## Cs2RbInI4 [P2/m], neutral Rb antisite on the Cs site (site 2 of 2), 32 atoms per supercell, pure elements as reference
SCAN+rVV10 results
remark: doubtful: it includes the strain energy of another functional's geometry
E_f: 0.1 eV

## BaMn2O4 [P21/m], at 600 K
r2SCAN+U results
50% thermal conductivity accumulation frequency at 100 nm grain size: 175 cm^-1
90% thermal conductivity accumulation frequency at 100 nm grain size: 436 cm^-1

## Pb6SnS7 [R-3m]
DFT-LDA results
remark: doubtful: it includes the strain energy of another functional's geometry
E_f: -0.6 eV per atom

## thallium indium disulfide [R-3m]
r²SCAN results
K0: 54 GPa

## amorphous Al2O3–SiO2–ZrO2 (34.2 mol% Al2O3, 33.6 mol% SiO2, 32.2 mol% ZrO2)
r2SCAN+rVV10 results
remark: a learned potential made the glass
harmonic cV at 100 K: 0.213 J/g·K
harmonic cV at 150 K: 0.351 J/g·K
harmonic cV at 200 K: 0.468 J/g·K
harmonic cV at 250 K: 0.562 J/g·K
harmonic cV at room temperature: 0.637 J/g·K
harmonic cV at 400 K: 0.742 J/g·K

## Ba4Cr2WMoO12 [R-3m]
r2SCAN+U results
theoretical fundamental gap including spin–orbit effects: 0.62 eV

## LaRuGe [P4/nmm]
r²SCAN results
temperature coefficient of resistance (TCR) at room temperature: 0.35 % per K
resistivity ρ at T = 77 K: 13 micro-ohm cm
resistivity of a 8 nm nanowire along the most favorable of the three axes at room temperature: 65 micro-ohm cm
300 K current-weighted mean free path of conduction electrons: 2.4 nm
τ_Drude (300 K): 6.8 fs
κel at room temperature from the Wiedemann–Franz relation: 11 W m⁻¹ K⁻¹

## Ca2LaNbO6 [R3], at 300 kelvin
r²SCAN results
phononic part of the thermal conductivity for heat flow along the crystallographic a axis: 3.5 W m⁻¹ K⁻¹
LTC along the b-axis: 3.5 W m⁻¹ K⁻¹
κL,c: 3.0 W m⁻¹ K⁻¹

## Sr2Ir [C2/m]
r²SCAN results
V/N: 32 Å³ per atom

## MnOs [Pmma]
r²SCAN results
K0: 209 GPa

## SrAg2GaAl [P4/nmm]
r²SCAN results
N(EF): 0.49 per eV per atom

## δ-AuSn
HSEsol results
average DOS within approximately ±0.4 eV of the Fermi level: 0.275 states/eV per atom